First-principles data

Calculations on NbCuGe2 [No. 129] with r²SCAN yield an electrons per atom (filled shells, Ge 4p) of 2.8 and a band centre from the Fermi level (filled shells, Ge 4p) of -4.15 eV.

Calculations on Ca2Ag3RuO6 [No. 12] with r²SCAN yield a vibrational free energy (50 K) of 55 meV/atom, a vibrational free energy (100 K) of 52 meV/atom, a vibrational free energy (200 K) of 38 meV/atom, a vibrational free energy (298 K) of 17 meV/atom, a vibrational free energy (600 K) of -88 meV/atom and a vibrational free energy (1000 K) of -284 meV/atom.

Calculations on the (001) face of β-rhenium tetrachloride [No. 13] (top layer Cl, then Cl and Cl, from the bulk band edges) with HSE yield a surface electron affinity of 5.22 eV.

With r²SCAN, we obtain for a random mixed crystal of MgMo0.5Cr0.5O4 [No. 12] a mixing energy of 4.2 meV/atom, an interaction parameter of 0.101 eV per shared site, a density of 3.49 g/cm³ and a volume above Vegard's law of 0.1 %.

With Stillinger-Weber (force field), we obtain for Cd3ZnSe3Te [Pm] a lowest optical phonon at the zone centre (negative if imaginary) of 70.00 cm⁻¹.

Calculations on a-SbSeS (atomic ratio Sb:Se:S = 32:63:5) with r²SCAN+rVV10 (remark: a learned potential made the glass; this method failed its lab check; its conductivities tend to be low) yield a Allen-Feldman thermal conductivity at 300 K of 0.168 W/(m K) and a thermal diffusivity at 300 K of 0.125 mm²/s.

Calculations on Ni17S18 [No. 166] with r²SCAN yield an elastic constant (C11) of 181 GPa, an elastic constant (C12) of 81.0 GPa, an elastic constant (C13) of 74.2 GPa, an elastic constant (C33) of 158 GPa, an elastic constant (C44) of 30.5 GPa and an elastic constant (C14) of 0.4 GPa.

With r²SCAN with HSE06 band edges, we obtain for F replacing O in scheelite-type barium tungstate [No. 88] a zero phonon line (hole capture at charge 0) of 4.27 eV, a relaxation energy (hole capture at charge 0) of 1.43 eV, a mean phonon energy (hole capture at charge 0) of 55 meV, a lower bound on the Huang Rhys factor (hole capture at charge 0) of 26.0, a classical barrier to nonradiative capture (hole capture at charge 0) of 1.41 eV and an emission peak if radiative (hole capture at charge 0) of 2.84 eV.

With r²SCAN, we obtain for CaPdPb [No. 189] a phonon-limited resistivity at 300 K of 41.0 μΩ cm.

With r²SCAN, we obtain for Ag2Al [No. 8] a colour CIELAB (L*) of 86, a colour CIELAB (a*) of -2, a colour CIELAB (b*) of 2 and a colour CIELAB (C*) of 3.

With r²SCAN + SOC, we obtain for CB electrons in barium indium niobate [No. 225] a Seebeck coefficient at 900 K (doping 1e+18 per cm³) of -850 μV/K, a Seebeck coefficient at 900 K (doping 1e+19 per cm³) of -651 μV/K, a Seebeck coefficient at 900 K (doping 1e+20 per cm³) of -453 μV/K and a Seebeck coefficient at 900 K (doping 1e+21 per cm³) of -256 μV/K.

Calculations on CsRb3TlBr5 [No. 1] with GGA-PBEsol yield a shear modulus (Hill average) of 6.41 GPa, a Young's modulus (Hill average) of 16.66 GPa, a highest zone-centre vibration of the computed cell of 105.2 cm⁻¹, an energy of mixing from Cs4TlBr5 and Rb4TlBr5 in the I4 structure of 3.429 meV/atom, a Poisson's ratio (Hill average) of 0.300 and a longitudinal speed of sound in a polycrystal of 2.342 km/s.

With r²SCAN, we obtain for LaYAg4 [No. 65] a width of hyperbolic range of 0.00 eV and a mean interband ε2 from 800 to 2500 nm of 21.

With r²SCAN+U+rVV10, we obtain for Fr3Co2Br8 [R-3m] an electrons per atom (filled shells, Co 3d) of 7.3, a band centre from the Fermi level (filled shells, Co 3d) of -3.11 eV, an electrons per atom (filled shells, Br 4p) of 5.6 and a band centre from the Fermi level (filled shells, Br 4p) of -1.34 eV.

Calculations on the (10-10) face of La3NiAlS7 [No. 173] (top layer S, then 2 Ni, from the bulk band edges) with r²SCAN yield a surface electron affinity of 4.60 eV.

Calculations on BaGeB2Se6 [No. 1] (temp. 300 K) with r²SCAN yield a lattice thermal conductivity of 1.9 W/(m K), an isotopically pure lattice thermal conductivity of 2.0 W/(m K), a lattice thermal conductivity in 100 nm grains of 1.3 W/(m K), a lattice thermal diffusivity of 1.2 mm²/s, an isochoric heat capacity of 1.55 MJ/(m³ K) and a heat capacity weighted anharmonic linewidth percent of frequency of 1.3.